Simulation summary

Formula; Space group; Case; Theory; Result
MgCd2Hg2Te5; Cm; -; PBE0; computed smallest direct gap 1.618 eV
CsBiGeS4; P21/c; -; r2SCAN+rVV10; "elastic constant (C44) 10.1 GPa; elastic constant (C55) 8.5 GPa; elastic constant (C66) 13.8 GPa; elastic constant (C15) 8.6 GPa; elastic constant (C25) -1.6 GPa; elastic constant (C35) -1.1 GPa"
YScRuSi2; I-4m2; -; r²SCAN; "shear modulus 54.8 GPa; Young's modulus 144 GPa; Poisson ratio 0.31; density 5.35 g/cm³; hydrostatic bulk modulus 126 GPa; universal anisotropy index 1.6"
KNaAuSb; Amm2; -; r2SCAN+rVV10; "computed least direct gap 0.92 eV; computed band gap with spin-orbit coupling 0.61 eV"
MgZnSe2; P-4m2; -; r2SCAN+rVV10; "thermal pressure at 300 K (a) 1.1 MPa/K; thermal pressure at 300 K (b) 1.1 MPa/K; thermal pressure at 300 K (c) 1.0 MPa/K"
Sr3Rh; Cmcm; -; r2SCAN+rVV10; bulk modulus 21 GPa
Rb2AcPuS4; P2/m; -; r2SCAN+rVV10; "energy above hull 14 meV/atom; cohesive energy 4.74 eV/atom; density 5.24 g/cm³; formation energy with spin-orbit coupling -2.043 eV/atom"
Ba2LaAlTe5; Cmc21; -; r2SCAN+rVV10; "highest phonon frequency 345 cm-1; highest longitudinal phonon frequency at gamma 345 cm-1; mean phonon frequency 108 cm-1; Debye temperature of the mean phonon frequency 207 K; widest phonon gap 59 cm-1; zero point energy 20.1 meV/atom"
BaCu2Ga; R-3m; -; r²SCAN; "resistivity rise at 300 K 0.34 % per K; resistivity at 77 K 4.8 μΩ cm; resistivity of 8nm wire along best of three axes at 300 K 23 μΩ cm; current weighted mean free path at 300 K 6.4 nm; Drude lifetime at 300 K 8.1 fs; electronic thermal conductivity by Wiedemann Franz at 300 K 33 W/(m K)"
Sc3Au2Al7; R-3m; -; r²SCAN; formation energy -0.55 eV/atom
Na3LiWO5; P-1; -; r²SCAN; "shear modulus 46.7 GPa; Young's modulus 114 GPa; Poisson ratio 0.22; density 4.98 g/cm³; hydrostatic bulk modulus 61.2 GPa; universal anisotropy index 1.2"
Sc2CoNi; Fm-3m; -; r²SCAN; "log moment slope with log volume 1.67; hydrostatic bulk modulus 105 GPa"
Ba3SeS2; P-3m1; -; r2SCAN+rVV10; "highest phonon frequency 247 cm-1; highest longitudinal phonon frequency at gamma 247 cm-1; mean phonon frequency 121 cm-1; Debye temperature of the mean phonon frequency 232 K; widest phonon gap 0 cm-1; zero point energy 22.5 meV/atom"
Cs3ZnH5; I4/mcm; p-type conduction; HSE06 + spin-orbit coupling; "Seebeck coefficient at 300 K (doping 1e+18 per cm³) 458 μV/K; Seebeck coefficient at 300 K (doping 1e+19 per cm³) 264 μV/K; Seebeck coefficient at 300 K (doping 1e+20 per cm³) 100 μV/K; Seebeck coefficient at 300 K (doping 1e+21 per cm³) 29 μV/K"
Au2RuBr6; R-3; -; rev-vdW-DF2; lowest optical phonon at the zone centre (negative if imaginary) 24.28 cm⁻¹
β-Ga2O3(010) with a CaGe overlayer; -; -; r²SCAN; interface energy -0.43 J/m²